{"compound": "tantalum telluride Ta3Te2", "space_group": "#129", "method": "r²SCAN+rVV10", "mass per unit volume [g/cm^3]": 11.80, "energy above the lowest-energy combination of other phases [meV/atom]": 97, "cohesive energy of the solid [eV per atom]": 6.21, "DOS(E_F) [per eV per atom]": 0.74}
{"compound": "amorphous Mo0.54Al0.17Ni0.17Zr0.12 alloy", "method": "r²SCAN", "remark": "a learned potential made the glass", "mass density ρ_m [g/cm^3]": 8.182, "mean coordination number": 12.498, "mean bond length ⟨d⟩ [Å]": 2.827, "energy of formation from the elements [eV per atom]": 0.011}
{"compound": "lead(IV) sulfide", "space_group": "#58", "method": "r²SCAN+rVV10", "remark": "elastically unstable", "mass per unit volume [g/cm^3]": 5.46}
{"compound": "Ba2(AsO4)F", "space_group": "#12", "method": "r²SCAN", "mass per unit volume [g/cm^3]": 5.29, "energy above the lowest-energy combination of other phases [meV/atom]": 29, "cohesive energy of the solid [eV per atom]": 5.21}
{"compound": "ruthenium gallium germanide Ru2Ga2Ge", "space_group": "#164", "method": "r²SCAN", "mass per unit volume [g/cm^3]": 8.864, "mean nearest-neighbor separation [Å]": 2.512, "unit cell dimension a [Å]": 4.163, "lattice parameter c [Å]": 5.171, "average distance from the Ru site to its 11 nearest neighbors [Å]": 2.652}
{"compound": "a-In0.39Sn0.39Zn0.22O1.58", "method": "r²SCAN+rVV10", "remark": "a learned potential made the glass", "dens. [g/cm^3]": 6.58}
{"compound": "Ba-Ca compound Ba5Ca4", "space_group": "#139", "method": "r²SCAN", "mass per unit volume [g/cm^3]": 2.78}
{"compound": "TlAsSe2", "space_group": "#9", "method": "r²SCAN+rVV10", "mass per unit volume [g/cm^3]": 6.35, "energy above the lowest-energy combination of other phases [meV/atom]": 18, "cohesive energy of the solid [eV per atom]": 2.97}